Computed values

V5WRu6 in P2/m by DFT (r2SCAN) → calculated VBM–CBM gap 0.00 eV
LiIn2GeBr5 in Cmc21 by r2SCAN+rVV10 → mean Bader effective charge QB of Li 0.89 e, mean Bader effective charge QB of In 0.74 e, mean Bader effective charge QB of Ge 0.99 e, mean Bader effective charge QB of Br -0.68 e
BaMn(CO3)F2 in P6_3/m, No. 176 by r2SCAN+U → upper limit of the phonon spectrum 1537 cm^-1, highest longitudinal-optic mode frequency at the Brillouin zone centre 1536 cm^-1, average phonon wavenumber 409 cm^-1, Debye temperature from the mean lattice vibrational frequency 785 K, largest phonon band gap 361 cm^-1, zero-point energy (ZPE) 76.1 meV per atom
BaSbO2Cl in Cmcm by r2SCANh → calculated VBM–CBM gap 3.97 eV
Y2CuAl3 in R-3m, No. 166 by DFT (r2SCAN) → magnetic moment 0.00 μ_B/atom
Y2Mo3O12 in C2/c, No. 15 by hybrid DFT (HSE06) → calculated min. direct gap 4.68 eV, calculated band gap including spin-orbit coupling 4.63 eV [observed: Y2Mo3O12 (phase not stated): optical gap 4.1 eV (undoped, sol-gel sample, absorbs water, optical absorption)]
Ca2Pd3Si5 in Ibam, No. 72 by DFT (r2SCAN) (remark: metallic, and in good metals electrons carry most of the heat) → B/G 2.52, speed of longitudinal sound waves 5.77 km/s, vt 2.94 km/s, mean sound speed 3.29 km/s, Debye temperature 380 K, κL,min 0.97 W/mK
Pb2CdSnSe4 in P2/m, No. 10 by hybrid DFT (HSE06) → mean atomic volume 27.2 Å3/atom
Rb2HfI5Br in I4mm, No. 107 by r2SCAN+SOC → energy separation of the spin-split valence bands 0.00 meV, coefficient α of the SOC-induced valence-band spin splitting 0.10 eV Å, conduction band spin-splitting energy 0.00 meV
Zr2Ru in I4/mmm, No. 139 by DFT (r2SCAN) → abs. cross section per particle volume (small sphere in water, 400–700 nm) 9.4 μm²/μm³, abs. cross section per particle volume (small sphere in water, 700–1350 nm) 5.4 μm²/μm³
MnCo2Pt8 in C2/m, No. 12 by DFT (r2SCAN) → second-order elastic constant C11 330 GPa, second-order elastic constant C12 194 GPa, second-order elastic constant C13 149 GPa, second-order elastic constant C22 288 GPa, second-order elastic constant C23 192 GPa, second-order elastic constant C33 343 GPa
Pm-3m TmAu(110)/F-43m AlSb(110) interface by r2SCAN+rVV10 (remark: this method failed a lab check: work of separation) → work of interfacial separation 1.69 J/m2
Ag0.75Cu2.25PS4 in Pmn2_1, No. 31, random alloy by hybrid DFT (HSE06) → calculated band gap including spin-orbit coupling 2.28 eV, calculated min. direct gap 2.40 eV, calculated band-gap bowing 0.55 eV
Mg2Ta2O7 in C2/m by DFT (r2SCAN) → lowest optical phonon frequency at Γ (imaginary shown as negative) 27.19 cm^-1, mean high-frequency relative permittivity 3.316, long-wavelength index of refraction (isotropic average) 1.821
Sr2Pd3Cu in P6_3/mmc, No. 194 by DFT (r2SCAN) → free-carrier plasma energy without interband screening 3.03 eV, lowest bare plasma energy over all polarisations 2.93 eV, lowest bulk plasmon energy 7.92 eV, −ε′/ε″ (633 nm) 0.12, percentage of solar radiation absorbed by an opaque slab 46 %, T_vis of a 10 nm film 29 %
Fe2Co3Ge in P-3m1, No. 164, chromium atom occupying an iron lattice site (site 2 of 3), 1 of 12 replaced by DFT-PBEsol → substitution energy 0.13 eV